When Rh2Co (C2/m) is calculated with r2SCAN, the unit cell volume is 156.8 Å³ and the number of atoms in the cell is 12. We ran PBEsol on Sr2TiNbO6 (I4/m) and found that its cell volume (Z = 2) is 246.6 Å³. We ran PBEsol on Zr3Ti2N5 (I4/mmm) and found that its unit cell volume is 218.7 Å³ and its number of formula units Z is 2. When K4AgI3 (Pm-3m) is calculated with r²SCAN+rVV10, the cell volume (Z = 1) is 340.2 Å³. We ran r²SCAN+rVV10 on FrCu2VS4 (Ama2) and found that its unit cell volume (Z = 4) is 765.8 Å³. When pyrochlore bismuth iridate is calculated with LDA, the unit cell volume (Z = 8) is 1060 Å³ and the volume per atom is 12.05 Å³. We ran PBEsol on benitoite (BaTiSi3O9) and found that its cell volume is 373.8 Å³ and its number of atoms in the cell is 28. When Al3NPAs (P3m1) is calculated with TPSS, the cell volume is 106.6 Å³, the number of formula units Z is 1 and the volume per atom is 17.77 Å³. When D019 lanthanum trialuminide is calculated with r2SCAN, the unit-cell volume is 179.6 Å³ and the number of atoms in the cell is 8. When Tl2AlTa2VO10 (Pna21) is calculated with r2SCAN, the volume of the unit cell (64 atoms) is 1007 Å³ and the volume per atom is 15.73 Å³. We ran PBE on bcc indium metal and found that its cell volume is 55.58 Å³, its number of atoms in the cell is 2 and its volume per atom is 27.79 Å³. When CdMnTi2O6 (R3) is calculated with SevenNet-0 (machine-learned potential), the unit cell volume (hexagonal axes) is 352.0 Å³ and the number of formula units Z is 3. We ran PBE+D3 on GaAlN2 (P3m1) and found that its conventional cell volume is 44.13 Å³, its number of atoms in the cell is 4 and its volume per atom is 11.03 Å³. When Cs2InBiI6 (R-3) is calculated with PET-MAD-S 1.6+D3(BJ) (machine-learned potential), the unit cell volume (hexagonal axes) is 1422 Å³, the number of atoms in the cell is 30 and the volume per atom is 47.39 Å³. When Sb3GaSe4Te2 (Cm) is calculated with rev-vdW-DF2, the cell volume is 556.5 Å³, the number of formula units Z is 2 and the volume per atom is 27.82 Å³. We ran PBEsol on La2Li3AlGe4 (P-4m2) and found that its unit cell volume is 188.6 Å³ and its number of formula units Z is 1. We ran r²SCAN+rVV10 on NaSb2F9 (P3c1) and found that its unit-cell volume is 373.2 Å³, its number of formula units Z is 2 and its volume per atom is 15.55 Å³. When Ru2PS3 (P21) is calculated with PBEsol, the unit-cell volume is 175.9 Å³ and the number of formula units Z is 2. We ran WC on PbHfO2F2 (R3m) and found that its unit-cell volume (hexagonal axes, 18 atoms) is 245.8 Å³. When YNiAs (P-6m2) is calculated with PBEsol, the conventional cell volume is 53.27 Å³ and the number of atoms in the cell is 3. When NaSH (P4mm) is calculated with r²SCAN+rVV10, the unit-cell volume is 64.20 Å³ and the number of atoms in the cell is 3. When InTe2 (Pa-3) is calculated with rVV10, the conventional cell volume (Z = 4) is 433.8 Å³ and the volume per atom is 36.15 Å³. When Ruddlesden-Popper distrontium titanate is calculated with PBEsol, the unit cell volume (Z = 2) is 188.4 Å³. We ran MACE-MPA-0 (machine-learned potential) on LuZn2SbO6 (R3) and found that its unit cell volume (hexagonal axes) is 363.7 Å³, its number of formula units Z is 3 and its volume per atom is 12.12 Å³.